Compound & Symmetry & Theory & Result \\
\hline
β′-TaRu (101) grown on hexagonal TaB$_{2}$ (10-12) & - & r²SCAN+rVV10 & interface separation energy 4.30 J/m2; shortest distance across the interface 2.14 Å; work function difference (film minus the substrate) -0.356 eV \\
Mg$_{2}$Rh$_{2}$Zn$_{3}$ & No. 12 & r²SCAN & wavelength of the dip in R(λ) 420 nm; reflectance at the local minimum of the reflection spectrum 40 % \\